{"formula": "PtCo3Ga4", "sg": "R3, No. 146", "case": "same cell size and shape as PtPd3Ga4", "xc": "DFT-PBEsol", "magnetic moment [μB/atom]": 0.33}